Tl2Ag2F7 [Cmmm] / r²SCAN / reflectance at 450 nm: 5 % / reflectance at 550 nm: 9 % / reflectance at 633 nm: 12 % / reflectance at 650 nm: 12 %
Mg2Ag7Al2 [Imm2, #44] / r²SCAN / reflectance at 450 nm: 72 % / reflectance at 550 nm: 69 % / reflectance at 633 nm: 68 % / reflectance at 650 nm: 68 %
TaV3Mo8 [Cmmm, #65] / r²SCAN / reflectance at 450 nm: 58 % / reflectance at 550 nm: 59 % / reflectance at 633 nm: 61 % / reflectance at 650 nm: 62 %
YRh2In [P4/mmm, #123] / r²SCAN / reflectance at 450 nm: 49 % / reflectance at 550 nm: 58 % / reflectance at 633 nm: 56 % / reflectance at 650 nm: 56 %
Zr2AgAl2 [P4/mbm] / r²SCAN / reflectance at 450 nm: 52 % / reflectance at 550 nm: 54 % / reflectance at 633 nm: 54 % / reflectance at 650 nm: 54 %
Hf2Ta2C3 [C2/m, #12] / r²SCAN / reflectance at 450 nm: 44 % / reflectance at 550 nm: 47 % / reflectance at 633 nm: 47 % / reflectance at 650 nm: 48 %
Y2Ir6B [Fm-3m, #225] / r²SCAN / reflectance at 450 nm: 55 % / reflectance at 550 nm: 45 % / reflectance at 633 nm: 47 % / reflectance at 650 nm: 48 %
Zr8CN2 [C2/m, #12] / r²SCAN / reflectance at 450 nm: 47 % / reflectance at 550 nm: 50 % / reflectance at 633 nm: 50 % / reflectance at 650 nm: 50 %
TaV2Mn3 [P4/mmm, #123] / r²SCAN / reflectance at 450 nm: 53 % / reflectance at 550 nm: 57 % / reflectance at 633 nm: 55 % / reflectance at 650 nm: 56 %
CaIr6Ge3Si [P-6m2] / r²SCAN / reflectance at 450 nm: 45 % / reflectance at 550 nm: 50 % / reflectance at 633 nm: 53 % / reflectance at 650 nm: 54 %
Mg2Zn [P6222] / r²SCAN / reflectance at 450 nm: 84 % / reflectance at 550 nm: 85 % / reflectance at 633 nm: 85 % / reflectance at 650 nm: 85 %
Cu2AuZn5 [Fmmm, #69] / r²SCAN / reflectance at 450 nm: 68 % / reflectance at 550 nm: 73 % / reflectance at 633 nm: 73 % / reflectance at 650 nm: 74 %
Cu7Ag [Cmmm, #65] / r²SCAN / reflectance at 450 nm: 57 % / reflectance at 550 nm: 67 % / reflectance at 633 nm: 73 % / reflectance at 650 nm: 75 %
Y6Pd2Al [Immm] / r²SCAN / reflectance at 450 nm: 51 % / reflectance at 550 nm: 55 % / reflectance at 633 nm: 54 % / reflectance at 650 nm: 55 %
Y3Cu7Zn2 [R-3m, #166] / r²SCAN / reflectance at 450 nm: 53 % / reflectance at 550 nm: 63 % / reflectance at 633 nm: 70 % / reflectance at 650 nm: 71 %
Pt3AgB [R-3m, #166] / r²SCAN / reflectance at 450 nm: 48 % / reflectance at 550 nm: 51 % / reflectance at 633 nm: 60 % / reflectance at 650 nm: 62 %